RS-DDH gives Br substituting for O (site 3 of 4) in La3AlO6 (Cmc21) (1 in 24) a calculated largest energy gap near the Fermi level of 3.549 eV, a calculated electronic gap between occupied and empty levels of 2.582 eV, a net magnetic moment of the simulation cell (spin only) of 1 μ_B and a largest local spin magnetic moment μ_spin of 0.059 μ_B.
r2SCAN with HSE06 band edges predicts that holmium on the zinc site (Ho_Zn) in Zn2VN3 (Cmc2_1, No. 36) (chemical potentials set by the host's decomposition products) (remark: further charges may be stable) has a defect formation enthalpy with the Fermi energy at midgap of 0.12 eV.
DFT-r2SCAN predicts that Fr2NaAsO4 (P21/m) has a calculated energy band gap of 4.14 eV.
DFT-PBEsol predicts that ScPdGa (P-6m2) has a lowest Γ-point phonon frequency excluding acoustic modes (imaginary reported as negative) of 100.9 1/cm, a basal-plane resistivity due to electron-phonon scattering at 300 K of 58.07 μΩ-cm, a phonon-limited resistivity along the c axis at 300 K of 40.41 μΩ-cm, a λ of 0.796 and an average distance an electron travels between collisions at 300 K of 2.745 nm.
DFT-r2SCAN gives Ni8RhSe8 (Fm-3m, No. 225) a DOS at the Fermi level of 0.82 per eV per atom.
DFT-r2SCAN gives CsHf2S4 (P2_1/m, No. 11) a crystallographic density Dx of 5.26 g/cm3, a decomposition energy (negative if stable) of -30 meV per atom, a cohesion energy of 5.45 eV per atom and a Fermi-level density of states of 0.32 per eV per atom.
DFT-r2SCAN predicts that TiPtGa2 (Cmcm, No. 63) has a CIE 1976 lightness of 78, an a* of -1, a CIELAB b* (+ yellow, − blue) of 2 and a colour coordinate C* (CIELAB) of 2.
DFT-r2SCAN gives YbCmO4 (R-3m, No. 166) an optical reflectivity R at 450 nm of 17 %, an optical reflectivity R at 550 nm of 25 %, an optical reflectivity R at 633 nm of 21 % and an optical reflectivity R at 650 nm of 21 %.
r2SCAN+rVV10 gives a neutral nickel-on-rhodium antisite defect (Ni_Rh) (site 1 of 3) in Nb2Rh3Ni3 (Pmmm, No. 47) (32-site supercell) an electronic density of states near the Fermi level (within about 0.4 eV) of 0.532 states/eV per atom.
DFT-r2SCAN gives MgPt9Zn2 (P4/mmm, No. 123) a zz component of the Mg electric-field-gradient tensor in its principal axis system of 0.00 ×10²¹ V/m² and a zz component of the Zn electric-field-gradient tensor in its principal axis system of 0.00 ×10²¹ V/m².
DFT-PBEsol predicts that Ba2Pd3Ga (Pmm2, No. 25) has a lowest Γ-point phonon frequency excluding acoustic modes (imaginary reported as negative) of 48.72 1/cm.
HSE06 with spin–orbit coupling predicts that the junction between In0.5625Al0.4375As and GaAs0.5Sb0.5, strained to InP (001) has a conduction-band offset (GaAs0.5Sb0.5 minus In0.5625Al0.4375As) of 0.062 eV, a valence-band offset (In0.5625Al0.4375As minus GaAs0.5Sb0.5) of -0.614 eV, a calculated Eg(In0.5625Al0.4375As) of 1.293 eV and a calculated Eg(GaAs0.5Sb0.5) of 0.741 eV.